Ba$_{2}$Pd$_{6}$GaBi (C2/m, No. 12) was studied in r2SCAN meta-GGA, where its absorption of a small sphere in water (400 to 700 nm) equals 20 μm²/μm³ and its absorption of a small sphere in water (700 to 1350 nm) equals 6.2 μm²/μm³.

Y$_{4}$Bi$_{2}$SbSe (P2/m, No. 10) was studied in r²SCAN+rVV10, where its absorption of a small sphere in water (400 to 700 nm) equals 11 μm²/μm³ and its absorption of a small sphere in water (700 to 1350 nm) equals 5.6 μm²/μm³.

Mg4AgAu5 (P4/mmm) was studied in r2SCAN meta-GGA, where its absorption of a small sphere in water (400 to 700 nm) equals 11 μm²/μm³ and its absorption of a small sphere in water (700 to 1350 nm) equals 1.9 μm²/μm³.

Within r2SCAN meta-GGA, TiCrCo (Imma, No. 74) is found to have an absorption of a small sphere in water (400 to 700 nm) of 9.7 μm²/μm³ and an absorption of a small sphere in water (700 to 1350 nm) of 3.4 μm²/μm³.

Ba$_{2}$Sr$_{3}$In$_{4}$ (P-3m1, No. 164) was studied in r2SCAN meta-GGA, where its absorption of a small sphere in water (400 to 700 nm) equals 31 μm²/μm³ and its absorption of a small sphere in water (700 to 1350 nm) equals 6.7 μm²/μm³.

TaNbInC (P-3m1, No. 164) was studied in r2SCAN meta-GGA, where its absorption of a small sphere in water (400 to 700 nm) equals 11 μm²/μm³ and its absorption of a small sphere in water (700 to 1350 nm) equals 6.1 μm²/μm³.

Within r2SCAN meta-GGA, UAuSi (P-6m2, No. 187) is found to have an absorption of a small sphere in water (400 to 700 nm) of 16 μm²/μm³ and an absorption of a small sphere in water (700 to 1350 nm) of 5.4 μm²/μm³.

EuRuGa (P4/nmm) was studied in r2SCAN meta-GGA, where its absorption of a small sphere in water (400 to 700 nm) equals 15 μm²/μm³ and its absorption of a small sphere in water (700 to 1350 nm) equals 6.3 μm²/μm³.

Within r2SCAN meta-GGA, La$_{2}$Mg$_{4}$NiAg (Amm2, No. 38) is found to have an absorption of a small sphere in water (400 to 700 nm) of 19 μm²/μm³ and an absorption of a small sphere in water (700 to 1350 nm) of 4.8 μm²/μm³.

Cu$_{2}$Au$_{3}$Ga (Cmmm, No. 65) was studied in r2SCAN meta-GGA, where its absorption of a small sphere in water (400 to 700 nm) equals 25 μm²/μm³ and its absorption of a small sphere in water (700 to 1350 nm) equals 1.3 μm²/μm³.

SrMnIrSi2 (I-4m2) was studied in r2SCAN meta-GGA, where its absorption of a small sphere in water (400 to 700 nm) equals 16 μm²/μm³ and its absorption of a small sphere in water (700 to 1350 nm) equals 6.8 μm²/μm³.

SrCu$_{2}$In (R-3m, No. 166) was studied in r2SCAN meta-GGA, where its absorption of a small sphere in water (400 to 700 nm) equals 39 μm²/μm³ and its absorption of a small sphere in water (700 to 1350 nm) equals 4.5 μm²/μm³.

Within r2SCAN meta-GGA, ordered CaMg$_{0.25}$Zn$_{0.75}$ (R-3m, No. 166) is found to have an absorption of a small sphere in water (400 to 700 nm) of 31 μm²/μm³ and an absorption of a small sphere in water (700 to 1350 nm) of 9.1 μm²/μm³.

Within r2SCAN meta-GGA, Sr2AgGe (Fm-3m) is found to have an absorption of a small sphere in water (400 to 700 nm) of 18 μm²/μm³ and an absorption of a small sphere in water (700 to 1350 nm) of 8.3 μm²/μm³.

Ti$_{2}$CuZn (P4/mmm, No. 123) was studied in r2SCAN meta-GGA, where its absorption of a small sphere in water (400 to 700 nm) equals 17 μm²/μm³ and its absorption of a small sphere in water (700 to 1350 nm) equals 7.9 μm²/μm³.

Within r2SCAN meta-GGA, La5Al2Ge2 (Cmce) is found to have an absorption of a small sphere in water (400 to 700 nm) of 19 μm²/μm³ and an absorption of a small sphere in water (700 to 1350 nm) of 6.3 μm²/μm³.

TaVC$_{2}$ (R-3m, No. 166) was studied in r2SCAN meta-GGA, where its absorption of a small sphere in water (400 to 700 nm) equals 15 μm²/μm³ and its absorption of a small sphere in water (700 to 1350 nm) equals 5.4 μm²/μm³.

Within r2SCAN meta-GGA, bct Sn (I4/mmm, No. 139) is found to have an absorption of a small sphere in water (400 to 700 nm) of 4.7 μm²/μm³ and an absorption of a small sphere in water (700 to 1350 nm) of 1.2 μm²/μm³.

AgZn$_{4}$ (Immm, No. 71) was studied in r2SCAN meta-GGA, where its absorption of a small sphere in water (400 to 700 nm) equals 8.0 μm²/μm³ and its absorption of a small sphere in water (700 to 1350 nm) equals 1.6 μm²/μm³.

Within r2SCAN meta-GGA, Th$_{2}$Zn$_{2}$In (Cmmm, No. 65) is found to have an absorption of a small sphere in water (400 to 700 nm) of 13 μm²/μm³ and an absorption of a small sphere in water (700 to 1350 nm) of 3.0 μm²/μm³.

Cu$_{3}$Au$_{12}$Al (P4/mmm, No. 123) was studied in r2SCAN meta-GGA, where its absorption of a small sphere in water (400 to 700 nm) equals 28 μm²/μm³ and its absorption of a small sphere in water (700 to 1350 nm) equals 1.4 μm²/μm³.

Ta14WSn (Cmmm) was studied in r2SCAN meta-GGA, where its absorption of a small sphere in water (400 to 700 nm) equals 15 μm²/μm³ and its absorption of a small sphere in water (700 to 1350 nm) equals 4.9 μm²/μm³.

Within r2SCAN meta-GGA, CoRhIr (P3m1, No. 156) is found to have an absorption of a small sphere in water (400 to 700 nm) of 8.9 μm²/μm³ and an absorption of a small sphere in water (700 to 1350 nm) of 1.7 μm²/μm³.

WRh2Pt2 (C2/m) was studied in r2SCAN meta-GGA, where its absorption of a small sphere in water (400 to 700 nm) equals 7.4 μm²/μm³ and its absorption of a small sphere in water (700 to 1350 nm) equals 3.1 μm²/μm³.